First-principles data

With PBE+D3, we obtain for cubic Sr<sub>3</sub>Hg (space group Fm-3m) a unit cell volume (16 atoms) of 623.6 Å³.
Calculations on tetragonal CsRbCaBr<sub>4</sub> (space group I4mm) with DFT (PBEsol) yield a unit cell volume of 545.7 Å³ and a number of formula units Z of 2.
Calculations on trigonal Ti<sub>3</sub>Nb<sub>3</sub>Al<sub>2</sub>C<sub>4</sub> (space group P-3m1) with PET-OMAD-S (machine-learned potential) yield a unit cell volume (12 atoms) of 154.1 Å³.
With DFT (PBEsol), we obtain for fcc Li a unit cell volume (4 atoms) of 80.88 Å³ and a volume per atom of 20.22 Å³.
Calculations on monoclinic ordered Ta<sub>0.25</sub>Nb<sub>0.75</sub>O<sub>2</sub> (space group P2/m) with DFT (PBEsol) yield a unit cell volume (12 atoms) of 140.0 Å³.
Calculations on orthorhombic Ni<sub>2</sub>Si (space group Pmmn) with r2SCAN meta-GGA yield a unit cell volume (6 atoms) of 64.68 Å³.
With r2SCAN meta-GGA, we obtain for monoclinic Mo<sub>4</sub>FeCo<sub>3</sub>Si<sub>4</sub> (space group Pm) a unit cell volume of 146.0 Å³, a number of formula units Z of 1 and a volume per atom of 12.17 Å³.
Calculations on orthorhombic EuPd<sub>2</sub>Pt<sub>2</sub>Ag (space group Imm2) with r2SCAN meta-GGA yield a unit cell volume (Z = 2) of 217.2 Å³.
With r2SCAN meta-GGA, we obtain for monoclinic K<sub>2</sub>AuCuTe<sub>2</sub> (space group C2/m) a unit cell volume of 430.2 Å³, a number of atoms in the cell of 12 and a volume per atom of 35.85 Å³.
Calculations on NbBaF6 (space group #148) with r2SCAN meta-GGA yield a unit cell volume (hexagonal axes) of 353.5 Å³, a number of formula units Z of 3 and a volume per atom of 14.73 Å³.
With r2SCAN meta-GGA, we obtain for hexagonal SnO<sub>2</sub> (space group P6<sub>2</sub>22) a unit cell volume of 205.6 Å³, a number of atoms in the cell of 9 and a volume per atom of 22.84 Å³.
Calculations on orthorhombic ZrOs<sub>2</sub>Si<sub>2</sub> (space group Pbca) with r2SCAN meta-GGA yield a unit cell volume of 602.8 Å³ and a number of atoms in the cell of 40.